First-principles data

Q: What does r²SCAN give for a neutral titanium-site vacancy (V_Ti) (site 2 of 2) in InZnTi4O2 in P-6m2 (32-atom cell)?
A: The mean outward shift of the defect site's first shell of neighbours is 0.018 Å and the largest shift of a host atom is 0.067 Å.

Task: estimate the r²SCAN result for a neutral antimony antisite on the tin site (Sb_Sn) in SnMg4Sb in P4/mmm (48-atom cell).
Answer: mean outward shift of the defect site's first shell of neighbours 0.051 Å and largest shift of a host atom 0.052 Å